First-principles data

Y2C [P-3m1] was studied in r²SCAN+rVV10, where its unscreened free-carrier plasma energy ħω_p equals 1.54 eV, its smallest principal value of unscreened ħω_p equals 1.26 eV, its energy of the lowest-lying plasmon equals 12.13 eV, its solar energy absorption of an opaque layer equals 63 %, its daylight transmission at 10 nm thickness equals 48 % and its bandwidth of hyperbolic dispersion equals 0.00 eV.

SrMg3Au3 [P63/m] was studied in r2SCAN, where its unscreened free-carrier plasma energy ħω_p equals 4.10 eV, its smallest principal value of unscreened ħω_p equals 2.91 eV, its energy of the lowest-lying plasmon equals 8.68 eV, its −Re(ε)/Im(ε) at a wavelength of 633 nm equals 1.0, its solar energy absorption of an opaque layer equals 28 % and its daylight transmission at 10 nm thickness equals 31 %.

Within r2SCAN, monoclinic Au₃Sn₂Sb [C2/c, monoclinic] is found to have an unscreened free-carrier plasma energy ħω_p of 4.41 eV, a smallest principal value of unscreened ħω_p of 3.59 eV, an energy of the lowest-lying plasmon of 11.42 eV, a −Re(ε)/Im(ε) at a wavelength of 633 nm of 0.54, a solar energy absorption of an opaque layer of 36 % and a daylight transmission at 10 nm thickness of 25 %.

Within r2SCAN, monoclinic Y₆P₂NS₃ [C2/m, monoclinic] is found to have an unscreened free-carrier plasma energy ħω_p of 3.46 eV, a smallest principal value of unscreened ħω_p of 3.24 eV, an energy of the lowest-lying plasmon of 1.99 eV, a photon-energy span of the clear window above the plasmon of 0.00 eV, a solar energy absorption of an opaque layer of 52 % and a daylight transmission at 10 nm thickness of 84 %.

monoclinic ZrNi₃Zn₉ [C2/m, monoclinic] was studied in r2SCAN, where its unscreened free-carrier plasma energy ħω_p equals 3.68 eV, its smallest principal value of unscreened ħω_p equals 3.48 eV, its energy of the lowest-lying plasmon equals 13.44 eV, its −Re(ε)/Im(ε) at a wavelength of 633 nm equals 0.25, its solar energy absorption of an opaque layer equals 36 % and its daylight transmission at 10 nm thickness equals 26 %.

orthorhombic Mg₃Au₂Ga [Immm, orthorhombic] was studied in r2SCAN, where its unscreened free-carrier plasma energy ħω_p equals 7.05 eV, its smallest principal value of unscreened ħω_p equals 4.63 eV, its energy of the lowest-lying plasmon equals 9.44 eV, its −Re(ε)/Im(ε) at a wavelength of 633 nm equals 1.0, its solar energy absorption of an opaque layer equals 21 % and its daylight transmission at 10 nm thickness equals 22 %.

Within r2SCAN, tetragonal TaNb₂Rh [P4₂/mmc, tetragonal] is found to have an unscreened free-carrier plasma energy ħω_p of 3.83 eV, an energy of the lowest-lying plasmon of 10.46 eV, a −Re(ε)/Im(ε) at a wavelength of 633 nm of 0.12, a solar energy absorption of an opaque layer of 33 %, a daylight transmission at 10 nm thickness of 11 % and a bandwidth of hyperbolic dispersion of 0.00 eV.

Within r2SCAN, hexagonal TiW₂AlC₂ [P6₃/mmc, hexagonal] is found to have an unscreened free-carrier plasma energy ħω_p of 3.68 eV, a smallest principal value of unscreened ħω_p of 2.73 eV, a solar energy absorption of an opaque layer of 49 %, a daylight transmission at 10 nm thickness of 26 % and a ⟨ε2^inter⟩ (800–2500 nm) of 24.

Within r2SCAN, orthorhombic SrIrCuAl₅ [Imm2, orthorhombic] is found to have an unscreened free-carrier plasma energy ħω_p of 4.50 eV, a smallest principal value of unscreened ħω_p of 3.95 eV, an energy of the lowest-lying plasmon of 14.91 eV, a −Re(ε)/Im(ε) at a wavelength of 633 nm of 0.27, a solar energy absorption of an opaque layer of 38 % and a daylight transmission at 10 nm thickness of 24 %.

Within r2SCAN, cubic ordered Hf₀.₅Zr₀.₅Co [Fm3̄m, cubic] is found to have an unscreened free-carrier plasma energy ħω_p of 4.62 eV, an energy of the lowest-lying plasmon of 14.49 eV, a solar energy absorption of an opaque layer of 50 %, a daylight transmission at 10 nm thickness of 27 % and a ⟨ε2^inter⟩ (800–2500 nm) of 17.

Within r2SCAN, rhombohedral Zr₇PS₁₂ [R3̄, rhombohedral] is found to have an unscreened free-carrier plasma energy ħω_p of 1.69 eV, a smallest principal value of unscreened ħω_p of 1.56 eV, an energy of the lowest-lying plasmon of 19.45 eV, a solar energy absorption of an opaque layer of 69 %, a daylight transmission at 10 nm thickness of 41 % and a bandwidth of hyperbolic dispersion of 0.00 eV.

orthorhombic Sr₄TlSn₃ [Pmm2, orthorhombic] was studied in r2SCAN, where its unscreened free-carrier plasma energy ħω_p equals 2.17 eV, its smallest principal value of unscreened ħω_p equals 0.67 eV, its energy of the lowest-lying plasmon equals 10.67 eV, its solar energy absorption of an opaque layer equals 57 %, its daylight transmission at 10 nm thickness equals 24 % and its bandwidth of hyperbolic dispersion equals 0.45 eV.

Within r2SCAN, RhPtZnIn [Pmmm] is found to have an unscreened free-carrier plasma energy ħω_p of 5.14 eV, a smallest principal value of unscreened ħω_p of 4.31 eV, an energy of the lowest-lying plasmon of 15.34 eV, a −Re(ε)/Im(ε) at a wavelength of 633 nm of 0.22, a solar energy absorption of an opaque layer of 40 % and a daylight transmission at 10 nm thickness of 30 %.

tetragonal Ca₄MgAg₃ [P4/mmm, tetragonal] was studied in r2SCAN, where its unscreened free-carrier plasma energy ħω_p equals 5.74 eV, its smallest principal value of unscreened ħω_p equals 5.61 eV, its energy of the lowest-lying plasmon equals 9.95 eV, its −Re(ε)/Im(ε) at a wavelength of 633 nm equals 0.98, its solar energy absorption of an opaque layer equals 29 % and its daylight transmission at 10 nm thickness equals 52 %.

orthorhombic YZrCu [Cmcm, orthorhombic] was studied in r2SCAN, where its unscreened free-carrier plasma energy ħω_p equals 3.28 eV, its smallest principal value of unscreened ħω_p equals 1.96 eV, its energy of the lowest-lying plasmon equals 13.58 eV, its −Re(ε)/Im(ε) at a wavelength of 633 nm equals 0.06, its solar energy absorption of an opaque layer equals 42 % and its daylight transmission at 10 nm thickness equals 24 %.

Ru2Pt [P-3m1] was studied in r2SCAN, where its unscreened free-carrier plasma energy ħω_p equals 8.18 eV, its smallest principal value of unscreened ħω_p equals 6.22 eV, its −Re(ε)/Im(ε) at a wavelength of 633 nm equals 0.92, its solar energy absorption of an opaque layer equals 21 %, its daylight transmission at 10 nm thickness equals 9 % and its bandwidth of hyperbolic dispersion equals 0.00 eV.